At the r2SCAN + spin-orbit coupling level, Ni1 Pd3 (space group No. 58) shows a κ (magnetic hardness) of 1.48, an upper bound on (BH)_max of 33 kJ/m³ and a spin contribution to the magnetization of 0.41 T. According to r2SCAN + spin-orbit coupling, Ni2PtZn (space group I-4m2) has a κ (magnetic hardness) of 3.57, an upper bound on (BH)_max of 25 kJ/m³ and a spin contribution to the magnetization of 0.35 T. According to r2SCAN + spin-orbit coupling, Fe5Ni6Zn (space group Immm) has a κ (magnetic hardness) of 0.38, an upper bound on (BH)_max of 403 kJ/m³ and a spin contribution to the magnetization of 1.58 T.